Simulation summary

When the nitrogen-fluorine pair (N$_{i}$–F$_{O}$) in m-hafnium dioxide is calculated with PBE0 (remark: F_O–N_i can rearrange into a lower defect), the (+4/+3) transition level above the valence band is 1.14 eV, the (+3/+2) triple donor level above the valence band is 2.25 eV and the (+2/0) transition level above the valence band is 2.60 eV.
We ran HSE06 hybrid DFT on an oxygen monovacancy (V$_{O}$) in Ca$_2$O$_8$Pt$_3$ (R$\bar{3}$m, no. 166) (site 6c at 0 0 0.1) (remark: further charges may be stable) and found that its (0/-1) acceptor level above the valence band is 1.57 eV, its (0/-1) acceptor level below the conduction band is 1.34 eV, its (-1/-2) double acceptor level above the valence band is 1.91 eV and its (-1/-2) double acceptor level below the conduction band is 1.00 eV.
We ran r2SCAN+rVV10 with HSE06 band edges on P on Si's site in Cd2GeSiAs4 (I-4) and found that its (+1/0) donor level above the valence band is 1.00 eV and its (+1/0) donor level below the conduction band is 0.01 eV.
When a titanium antisite on the tungsten site (Ti$_{W}$) in O$_{24}$P$_6$Ti$_3$W (R3, no. 146) is calculated with r2SCAN with HSE06 band edges, the (-1/-2) double acceptor level above the valence band is 1.38 eV and the (-1/-2) double acceptor level below the conduction band is 2.55 eV.
We ran r2SCAN with HSE06 band edges on a lithium monovacancy (V$_{Li}$) in Li$_2$O$_4$Rb$_2$Si (P$\bar{1}$, no. 2) (site 2i at 0.43 0.19 0.44) (remark: further charges may be stable) and found that its (0/-1) acceptor level above the valence band is 1.80 eV and its (0/-1) acceptor level below the conduction band is 3.93 eV.
When an erbium-for-samarium substitution (Er$_{Sm}$) in samarium iodate (P2$_1$/c, no. 14) is calculated with r2SCAN with HSE06 band edges (remark: 4f levels left out), the (0/-2) transition level above the valence band is 3.68 eV and the (0/-2) transition level below the conduction band is 1.31 eV.
When an arsenic antisite on the tin site (As$_{Sn}$) in chalcopyrite As$_2$MgSn is calculated with HSE06 hybrid DFT, the (+1/0) donor level above the valence band is 1.04 eV and the (+1/0) donor level below the conduction band is 0.26 eV.
When an oxygen-for-sulfur substitution (O$_{S}$) in bismuth disulfide (C2/m, no. 12) (site 4i at 0.16 0 0.84) is calculated with r2SCAN+rVV10 with HSE06 band edges, the (+4/0) transition level above the valence band is 0.17 eV and the (+4/0) transition level below the conduction band is 1.53 eV.
When the hafnium self-interstitial (Hf$_{i}$) in Ba$_4$Hf$_3$O$_{10}$ (I4/mmm, no. 139) is calculated with HSE06 hybrid DFT, the (+4/+2) transition level above the valence band is 4.64 eV and the (+4/+2) transition level below the conduction band is 0.55 eV.
When an oxygen-for-arsenic substitution (O$_{As}$) in zinc diarsenide (P4$_3$2$_1$2, no. 96) (site 8b at 0.0 0.98 0.87) is calculated with DD-RSH-CAM, the (+1/0) donor level above the valence band is 0.83 eV, the (+1/0) donor level below the conduction band is 0.90 eV, the (0/-1) acceptor level above the valence band is 0.94 eV and the (0/-1) acceptor level below the conduction band is 0.79 eV.
We ran HSE06 hybrid DFT on Cr on Cd's site in BeCdSi2P4 (I-4) and found that its (+1/0) donor level above the valence band is 0.46 eV, its (+1/0) donor level below the conduction band is 1.60 eV, its (0/-1) acceptor level above the valence band is 1.41 eV and its (0/-1) acceptor level below the conduction band is 0.65 eV.
We ran r2SCAN+rVV10 with HSE06 band edges on an iron-for-cadmium substitution (Fe$_{Cd}$) in ordered Hg$_{0.5}$Cd$_{0.5}$S (Pmn2$_1$, no. 31) and found that its (+1/0) donor level above the valence band is 0.93 eV and its (+1/0) donor level below the conduction band is 0.31 eV.
When a fluorine-for-oxygen substitution (F$_{O}$) in K$_4$(H$_2$P$_2$O$_7$)$_2$·H$_2$O (C2/c, no. 15) (site 4e at 0 0.5 0.25) is calculated with r2SCAN with HSE06 band edges, the (+1/-1) transition level above the valence band is 4.44 eV and the (+1/-1) transition level below the conduction band is 2.68 eV.
When a nitrogen-for-tellurium substitution (N$_{Te}$) in Al$_2$Cu$_2$S$_3$Te (C2, no. 5) is calculated with r2SCAN with HSE06 band edges (remark: further charges may be stable), the (0/-1) acceptor level above the valence band is 0.53 eV and the (0/-1) acceptor level below the conduction band is 1.85 eV.
We ran r2SCAN with HSE06 band edges on Ta on Li's site in β-Li3TaO4 (C2/c) (site 8f at 0.04 0.1 0.13) (remark: further charges may be stable) and found that its (0/-1) acceptor level above the valence band is 5.05 eV, its (0/-1) acceptor level below the conduction band is 1.17 eV, its (-1/-2) double acceptor level above the valence band is 5.54 eV, its (-1/-2) double acceptor level below the conduction band is 0.67 eV, its (-2/-3) triple acceptor level above the valence band is 5.67 eV and its (-2/-3) triple acceptor level below the conduction band is 0.55 eV.
We ran r2SCAN with HSE06 band edges on a phosphorus-for-silicon substitution (P$_{Si}$) in N$_2$SiSr (P2$_1$/c, no. 14) (remark: further charges may be stable) and found that its (+1/-1) transition level above the valence band is 3.11 eV and its (+1/-1) transition level below the conduction band is 0.97 eV.
We ran HSE06 hybrid DFT on an iodine monovacancy (V$_{I}$) in Ba$_3$I$_2$S$_4$ (C2/c, no. 15) and found that its (+1/-1) transition level above the valence band is 1.35 eV and its (+1/-1) transition level below the conduction band is 1.91 eV.
We ran PBE0 on Sr on Hf's site next to Ta on Hf's site in HfZrO4 (Pc) (an ordered alloy) (remark: some electrons of Sr_Hf–Ta_Hf(-5) may be the host's own; Sr_Hf–Ta_Hf(-5) may not be converged; Sr_Hf–Ta_Hf(-6) can rearrange into a lower defect; some electrons of Sr_Hf–Ta_Hf(-6) may be the host's own; Sr_Hf–Ta_Hf(-6) may not be converged) and found that its (-5/-6) transition level above the valence band is 5.94 eV.
When a chromium-for-sodium substitution (Cr$_{Na}$) in AuNa$_2$Sb (Cmcm, no. 63) is calculated with r2SCAN+rVV10 with HSE06 band edges, the (+1/0) donor level above the valence band is 0.23 eV and the (+1/0) donor level below the conduction band is 0.44 eV.
When an aluminum-for-hafnium substitution (Al$_{Hf}$) in ordered Hf$_{0.5}$Ti$_{0.5}$O$_2$ (I4$_1$/a, no. 88) is calculated with HSE06 hybrid DFT (remark: further charges may be stable), the (+1/-1) transition level above the valence band is 0.92 eV and the (+1/-1) transition level below the conduction band is 4.05 eV.
When a fluorine-for-sulfur substitution (F$_{S}$) in cinnabar (mercuric sulfide) is calculated with r2SCAN+rVV10 with HSE06 band edges, the (+1/-1) transition level above the valence band is 1.35 eV and the (+1/-1) transition level below the conduction band is 0.86 eV.
We ran HSE06 hybrid DFT on Be on B's site in Sr2Sc2(B2O5)(BO3)2 (P-1) (site 2i at 0.15 0.84 0.9) and found that its (+1/-1) transition level above the valence band is 0.95 eV and its (+1/-1) transition level below the conduction band is 5.51 eV.
We ran r2SCAN with HSE06 band edges on O on F's site in Na4AgF5 (Immm) (site 2d at 0.5 0 0.5) (remark: further charges may be stable) and found that its (0/-1) acceptor level above the valence band is 2.33 eV and its (0/-1) acceptor level below the conduction band is 1.35 eV.
We ran HSE06 hybrid DFT on interstitial iron (Fe$_{i}$) in zirconium oxide (P4$_2$/nmc, no. 137) (remark: further charges may be stable) and found that its (+4/+3) transition level above the valence band is 1.81 eV, its (+4/+3) transition level below the conduction band is 3.92 eV, its (+3/+2) triple donor level above the valence band is 2.52 eV, its (+3/+2) triple donor level below the conduction band is 3.20 eV, its (+1/0) donor level above the valence band is 5.24 eV and its (+1/0) donor level below the conduction band is 0.48 eV.
We ran r2SCAN+rVV10 with HSE06 band edges on an indium-for-cadmium substitution (In$_{Cd}$) in AsCdPSn (I2$_1$2$_1$2$_1$, no. 24) and found that its (+1/0) donor level above the valence band is 0.74 eV and its (+1/0) donor level below the conduction band is 0.01 eV.
We ran PBE0 on the magnesium-carbon pair (Mg$_{Si}$–C$_{O}$) in alpha-quartz silicon dioxide (P3$_2$21, no. 154) (remark: C_O–Mg_Si(+1) may not be converged) and found that its (+1/0) donor level above the valence band is 4.83 eV.
When a lithium-for-strontium substitution (Li$_{Sr}$) in perovskite strontium hafnium sulfide is calculated with r2SCAN with HSE06 band edges (remark: further charges may be stable), the (+3/-1) transition level above the valence band is 0.61 eV and the (+3/-1) transition level below the conduction band is 1.71 eV.
We ran DD-RSH-CAM on a bromine-for-sulfur substitution (Br$_{S}$) in BRbS$_3$ (P2$_1$/c, no. 14) (site 4e at 0.06 0.7 0.87) and found that its (+1/-1) transition level above the valence band is 2.26 eV and its (+1/-1) transition level below the conduction band is 2.41 eV.
We ran DD-RSH-CAM on the magnesium self-interstitial (Mg$_{i}$) in GeMgSr (Pnma, no. 62) (remark: further charges may be stable) and found that its (+2/+1) double donor level above the valence band is 0.28 eV, its (+2/+1) double donor level below the conduction band is 0.02 eV, its (+1/0) donor level above the valence band is 0.30 eV and its (+1/0) donor level below the conduction band is 0.00 eV.
When a lithium monovacancy (V$_{Li}$) in Li$_3$NaO$_4$Si (I4$_1$/a, no. 88) (site 16f at 0.0 0.39 0.32) is calculated with r2SCAN with HSE06 band edges (remark: further charges may be stable), the (0/-1) acceptor level above the valence band is 1.93 eV and the (0/-1) acceptor level below the conduction band is 4.54 eV.
We ran r2SCAN with HSE06 band edges on a vanadium-for-germanium substitution in As$_4$GeNa$_8$ (Fd$\bar{3}$m, no. 227) (remark: Its formation energy is below zero at every Fermi level, so either the crystal takes up this defect in bulk, or a competing phase that would limit it isn't listed) and found that its (+1/0) donor level above the valence band is 0.69 eV and its (+1/0) donor level below the conduction band is 0.02 eV.
We ran HSE06 hybrid DFT on a fluorine-for-selenium substitution (F$_{Se}$) in ordered W$_{0.5}$Mo$_{0.5}$Se$_2$ (P$\bar{6}$m2, no. 187) (site 2g at 0 0 0.37) and found that its (+1/0) donor level above the valence band is 0.47 eV and its (+1/0) donor level below the conduction band is 0.95 eV.